DFT results

* BeLi2SiS4 (#82): r2SCAN cell volume (16 atoms) 284.8 Å³
* iron rhodium oxide (FeRh2O6) (#162): r2SCAN+U cell volume (9 atoms) 93.33 Å³
* strontium magnesium zinc fluoride (SrMgZn2F8) (#65): r2SCAN+D3(BJ) cell volume (24 atoms) 310.1 Å³, volume per atom 12.92 Å³
* WMoInCsO8 (#156): CHGNet 0.3.0 (machine-learned potential) cell volume 264.2 Å³, number of atoms in the cell 12
* BAl2Sb2As (#156): PBE+D4 cell volume (6 atoms) 143.5 Å³, volume per atom 23.92 Å³
* magnesium zinc oxide (MgZnO2) (#115): PBE+U cell volume 47.74 Å³, number of formula units Z 1
* titanium tantalum carbide (TiTaC) (#156): PET-OMat-S (machine-learned potential) cell volume (3 atoms) 40.65 Å³, volume per atom 13.55 Å³
* calcium cerium bismuth oxide (CaCeBi2O6) (#8): r2SCAN cell volume 305.2 Å³, number of atoms in the cell 20, volume per atom 15.26 Å³
* strontium nickel oxide (SrNiO3) (#182): r2SCAN+U cell volume (Z = 2) 137.3 Å³
* Sr-Pd-In compound SrPd4In (#216): rev-vdW-DF2 cell volume (24 atoms) 452.3 Å³
* cubic PbCsBr3: PBEsol cell volume (5 atoms) 203.5 Å³, volume per atom 40.70 Å³
* palladium copper arsenide (PdCu4As) (#216): PET-OMAD-S (machine-learned potential) cell volume (24 atoms) 312.0 Å³
* DyZn5 (P6/mmm): r2SCAN+rVV10 cell volume (Z = 1) 97.32 Å³
* Ga4Al4AsPSb6 (Cm): r2SCAN cell volume 875.7 Å³, number of atoms in the cell 32, volume per atom 27.37 Å³
* bismuth tin vanadium oxide (BiSn4V15O48) (#1): r2SCAN cell volume 1012 Å³, number of atoms in the cell 68, volume per atom 14.88 Å³
* ordered Mg0.75Zn0.25O (#65): SevenNet-0 (machine-learned potential) cell volume 156.6 Å³, number of atoms in the cell 16
* Zr3GeSn2 (Cm): LAK cell volume (12 atoms) 273.7 Å³
* Sn3SiGe4 (Cm): PET-OMat-S (machine-learned potential) cell volume 449.0 Å³, number of atoms in the cell 16
* rubidium cerium neptunium sulfide (Rb2Ce2NpS6) (#12): r2SCAN+rVV10 cell volume 688.4 Å³, number of formula units Z 2
* thallium bismuth sulfide (TlBiS) (#12): r2SCAN+D3(BJ) cell volume (12 atoms) 333.2 Å³, volume per atom 27.77 Å³
* Zr3Co3Ge2Si (P-6): PBEsol cell volume 133.3 Å³, number of formula units Z 1
* tantalum niobium nitride (TaNbN) (#129): optPBE-vdW cell volume 80.09 Å³, number of atoms in the cell 6, volume per atom 13.35 Å³
* MgCdZnTe3 (Imm2): r2SCAN+SOC cell volume 389.6 Å³, number of atoms in the cell 12, volume per atom 32.47 Å³
* gallium aluminum arsenide (GaAl2As3) (#9): HSE06 cell volume (24 atoms) 550.3 Å³
* Ni4Cu5Sn3 (P3m1): r2SCAN cell volume 159.5 Å³, number of formula units Z 1
* magnesium cadmium zinc selenide (MgCd3Zn2Se6) (#1): vdW-DF2 cell volume (12 atoms) 349.8 Å³, volume per atom 29.15 Å³
* zirconium boride (ZrB) (#63): r2SCAN cell volume 108.3 Å³, number of formula units Z 4
* thallium aluminum fluoride (Tl3AlF6) (#139): HSE06 cell volume 378.4 Å³, number of formula units Z 2
* Zn2Hg2SeS3 (P1): HSE06 cell volume 188.3 Å³, number of atoms in the cell 8
* IrTlPbH6 (P3m1): r2SCAN cell volume 119.8 Å³, number of formula units Z 1, volume per atom 13.31 Å³
* Zn2GeSiAs4 (#121): HISS cell volume 347.8 Å³, number of formula units Z 2
* Nb3VAu2 (Pm): PET-OMAD-S (machine-learned potential) cell volume (6 atoms) 98.78 Å³